Computed values

Crystal, Space group, Method, Field gradient Vzz (Sr) [×10²¹ V/m²], Field gradient's asymmetry (Sr), Quadrupole coupling size (Sr) [MHz], Highest NQR line (Sr) [MHz], Field gradient Vzz (Ca) [×10²¹ V/m²], Field gradient's asymmetry (Ca)
Sr2CaAg9, R-3m, DFT (r2SCAN), -0.45, 0.00, 3.33, 0.554, 2.25, 0.00